Calculated properties

r²SCAN+rVV10 predicts that hexagonal Ti(10-11) on a cubic Nb(110) substrate, coincidence cell 2 has a work of separation of 4.30 J m⁻², a shortest nearest-neighbor distance across the interface of 2.53 Å and a Φ(Ti) − Φ(Nb) of -0.615 eV.

HSE predicts that Eu3Al2As4 (space group C2/c) has a calculated electronic band gap of 0.8 eV.

HSE predicts that substitutional Bi paired with the C interstitial in silicon (remark: shallow levels aren't counted) has a max. stable charge state of 1 e.

r²SCAN predicts that hexagonal PtS2V (space group P6_3/mmc) has a mean ε2 over 800–2500 nm (interband only, no Drude term) of 15.

r²SCAN gives monoclinic BaIr5La8 (space group C2/m) a worst-axis resistivity scaling figure of merit ρ_0 × λ of 46.2 ×10⁻¹⁶ Ω m² and a spin polarization of the current of -8 %.

GGA-PBEsol predicts that stannite-type copper zinc germanium selenide has a unit-cell edge length c of 11.098 Å. As measured, Cu2ZnGeSe4 (I-42m) has a = 5.61, c = 11.047 Å (stannite, 300 K).

r²SCAN+rVV10 gives cubic As4Ba4Si (space group P-43n) (for T = 300 K) a 50% thermal conductivity accumulation frequency at 100 nm grain size of 28 cm^-1 and a 90% thermal conductivity accumulation frequency at 100 nm grain size of 62 cm^-1.

r²SCAN+rVV10 predicts that NaOsCl6 (space group R-3) has an energy above the ground-state hull of 15 meV atom⁻¹, a cohesive energy per atom of 3.25 eV atom⁻¹, a density of 3.65 g/cc and a formation enthalpy with spin-orbit coupling of -1.047 eV atom⁻¹.

MGGAC gives orthorhombic zinc nitride (space group Fmmm) (ε_[001] = -1.2%, uniaxial) a density of states within about 0.2 eV of the Fermi energy of 0.055 states/eV per atom.

vdW-DF-cx predicts that rhombohedral O8PSr3V (space group R3m) (2.5 GPa) has a calculated minimum direct band gap of 3.802 eV.

r²SCAN+rVV10 gives CoGa2VTe6 (space group P2/m) a largest local moment of 2.15 μ_B, a saturation magnetisation μ_0M_s of 0.00 T, a magnitude of the spin polarization at the Fermi level of 0.00 % and a min(E_non-FM) − E_FM of -16.7 meV per magnetic atom.

r²SCAN predicts that SrRhCuSb2 (space group P4/nmm) has a cell volume per atom of 22 A^3/atom.